Simulation summary

Calculations on Sr₂Sc₂O₅ (space group P4/mmm) with rigid-ion Morse (force field) yield an elastic constant C44 of 34.12 GPa and a Poisson's ratio (Hill average) of 0.320.
Calculations on ordered Mg₀.₅Cd₀.₅S (space group P4/mmm) (on the lattice of MgCdSe2) with MACE-MPA-0 (machine-learned potential) yield an elastic constant C44 of 32.41 GPa, a Poisson's ratio (Hill average) of 0.253, a longitudinal speed of sound in a polycrystal of 4.145 km/s, a transverse speed of sound in a polycrystal of 2.383 km/s and an elastic Debye temperature of 279.3 K.
Calculations on AuInSn (space group R3m) with SevenNet-0 (machine-learned potential) yield an elastic constant C44 of 7.79 GPa, a Poisson's ratio (Hill average) of 0.454, a longitudinal speed of sound in a polycrystal of 2.278 km/s, a transverse speed of sound in a polycrystal of 0.664 km/s and an elastic Debye temperature of 77.04 K.
Calculations on SrMgAu₂Ga₂ (space group P3̄m1) with PET-OMat-S (machine-learned potential) yield an elastic constant C44 of 21.84 GPa, a Poisson's ratio (Hill average) of 0.300, a longitudinal speed of sound in a polycrystal of 3.342 km/s, a transverse speed of sound in a polycrystal of 1.786 km/s and an elastic Debye temperature of 212.3 K.
With LDA, we obtain for SrCa₂SnO (space group P4/mmm) an elastic constant C44 of 47.00 GPa, a Poisson's ratio (Hill average) of 0.188, a longitudinal speed of sound in a polycrystal of 5.397 km/s, a transverse speed of sound in a polycrystal of 3.346 km/s and an elastic Debye temperature of 388.8 K.
Calculations on BaCu₂GaS₄ (space group I4̄2m) with PET-OMAD-S (machine-learned potential) yield an elastic constant C44 of 22.25 GPa, a Poisson's ratio (Hill average) of 0.333, a longitudinal speed of sound in a polycrystal of 4.542 km/s, a transverse speed of sound in a polycrystal of 2.274 km/s and an elastic Debye temperature of 277.7 K.
Calculations on MgAg₂SnS₄ (space group I4̄2m) with SevenNet-l3i5 (machine-learned potential) yield an elastic constant C44 of 20.51 GPa, a Poisson's ratio (Hill average) of 0.367, a longitudinal speed of sound in a polycrystal of 4.150 km/s, a transverse speed of sound in a polycrystal of 1.903 km/s and an elastic Debye temperature of 219.6 K.
With MACE-MPA-0 (machine-learned potential), we obtain for Au₅Ni (space group P4/mmm) an elastic constant C44 of 34.72 GPa, a Poisson's ratio (Hill average) of 0.416, a longitudinal speed of sound in a polycrystal of 3.172 km/s, a transverse speed of sound in a polycrystal of 1.205 km/s and an elastic Debye temperature of 158.7 K.
With SevenNet-l3i5 (machine-learned potential), we obtain for Ca₄N₂HBr (space group R3̄m) an elastic constant C44 of 29.33 GPa, a Poisson's ratio (Hill average) of 0.241, a longitudinal speed of sound in a polycrystal of 5.771 km/s, a transverse speed of sound in a polycrystal of 3.371 km/s and an elastic Debye temperature of 420.5 K.
Calculations on Pd₅Cu₄ (space group I4/mmm) with EAM (force field) yield an elastic constant C44 of 69.45 GPa, a Poisson's ratio (Hill average) of 0.378, a longitudinal speed of sound in a polycrystal of 4.486 km/s, a transverse speed of sound in a polycrystal of 1.988 km/s and an elastic Debye temperature of 279.7 K.
Calculations on Ti₃RuCd₂ (space group P4/mmm) with PET-OMat-S (machine-learned potential) yield an elastic constant C44 of 63.25 GPa, a Poisson's ratio (Hill average) of 0.326, a longitudinal speed of sound in a polycrystal of 4.800 km/s, a transverse speed of sound in a polycrystal of 2.442 km/s and an elastic Debye temperature of 313.2 K.
Calculations on strontium stannate (space group R3̄) with PBEsol yield an elastic constant C44 of 46.81 GPa, a highest zone-centre vibration of the computed cell of 594.2 cm⁻¹, a Poisson's ratio (Hill average) of 0.325, a longitudinal speed of sound in a polycrystal of 5.614 km/s, a transverse speed of sound in a polycrystal of 2.861 km/s and an elastic Debye temperature of 389.6 K.